{"compound": "PaSbS4", "space_group": "C2/m", "method": "HSE06", "theoretical monolayer bandgap E_g [eV]": 1.99}
{"compound": "NaAg2RuBr8", "space_group": "P2/m", "method": "HSE06", "theoretical monolayer bandgap E_g [eV]": 0.35}